Computed values

[PBEsol+U] NbVO4 [P2/m] (remark: not the ground state): magnetic moment = 0.00 μB per formula unit
[r2SCAN meta-GGA] LiBe₂AlS₄ [P2₁/c, no. 14]: magnetic moment = 0.00 μB per formula unit
[DFT (PBEsol)] FeCo₃Ga₄ [P4/mmm, no. 123]: magnetic moment = 0.05 μB per formula unit
[r2SCAN+rVV10] LiIn₃GaP₃TeS [C2, no. 5]: magnetic moment = 0.00 μB per formula unit
[DFT (PBE)] NaSbF₆ [Fm-3m, no. 225]: magnetic moment = 0.00 μB per formula unit
[r2SCAN meta-GGA] SmScSb [I4/mmm, no. 139] (remark: 4f moments left out; the magnetic order is undecided): magnetic moment = 1.46 μB per formula unit
[r2SCAN+D4] SbSe₂ [C2/m, no. 12]: magnetic moment = 0.00 μB per formula unit
[TM] HfVS₃Te [P3m1, no. 156] (remark: another spin order may be lower): magnetic moment = 1.15 μB per formula unit
[r2SCAN meta-GGA] Pb₄SnTeS₄ [R3m, no. 160]: magnetic moment = 0.00 μB per formula unit
[DFT (PBE)] Mn₄Nb₂O₉ [P-3c1, no. 165] (remark: in its own antiferromagnetic order): magnetic moment = 0.00 μB per formula unit
[r2SCAN meta-GGA] Dy₂Ni₂Zn [Cmmm, no. 65] (remark: 4f moments left out): magnetic moment = 0.00 μB per formula unit
[r2SCAN meta-GGA] ZnAl₂GeAs₄ [I-42m, no. 121]: magnetic moment = 0.00 μB per formula unit
[DFT-LDA] WReS4 [P-6m2]: magnetic moment = 0.00 μB per formula unit
[r2SCAN+rVV10] BrF₅ [Cmc2₁, no. 36]: magnetic moment = 0.00 μB per formula unit
[r2SCAN meta-GGA] Co₈Ni₃Pt₅ [P4/mmm, no. 123]: magnetic moment = 20.23 μB per formula unit
[r2SCAN meta-GGA] CaCu₃Ge₂ [P6/mmm, no. 191]: magnetic moment = 0.00 μB per formula unit
[DFT-LDA] Cu2InMnSe4 [I-42m]: magnetic moment = 4.0 μB per formula unit
[PBEsol+SOC] MnWV4 [I-4m2] (remark: another spin order may be lower): magnetic moment = 1.75 μB per formula unit
[r2SCAN meta-GGA] SrFe₃Si₂ [P6₃/mmc, no. 194]: magnetic moment = 6.2 μB per formula unit
[r2SCAN meta-GGA] Ru₆Si [P6₃/m, no. 176]: magnetic moment = 0.00 μB per formula unit
[r2SCAN meta-GGA] LaFe₁₀Si₂ [Immm, no. 71]: magnetic moment = 24.49 μB per formula unit
[r2SCAN meta-GGA] Ce₂MgNi₂ [P4/mbm, no. 127] (remark: the magnetic order is undecided): magnetic moment = 1.15 μB per formula unit
[rev-vdW-DF2] honeycomb Na₂IrO₃: magnetic moment = 1.00 μB per formula unit
[r2SCAN+D3] GdSI [P2₁/c, no. 14]: magnetic moment = 0.00 μB per formula unit
[r2SCAN meta-GGA] Ba₅Sb₃ [I4/mcm, no. 140]: magnetic moment = 1.47 μB per formula unit
[HSE06 hybrid DFT] Ag₂GeS₃ [Cc, no. 9]: magnetic moment = 0.00 μB per formula unit
[PBE0] RbTlEr₄Ta₂W₄O₂₄ [C2, no. 5] (remark: 4f moments left out): magnetic moment = 0.00 μB per formula unit
[r2SCAN+rVV10] In₃GaSb₄ [P-43m, no. 215]: magnetic moment = 0.00 μB per formula unit
[DFT (PBEsol)] CaCO₃ [P2₁/c, no. 14]: magnetic moment = 0.00 μB per formula unit
[r2SCAN+rVV10] RbAuAs₂ [Cmce, no. 64]: magnetic moment = 0.00 μB per formula unit
[r2SCAN meta-GGA] V₅GaGe₂ [I4/mcm, no. 140]: magnetic moment = 0.00 μB per formula unit
[r2SCAN meta-GGA] CaHg₂ [P6/mmm, no. 191]: magnetic moment = 0.00 μB per formula unit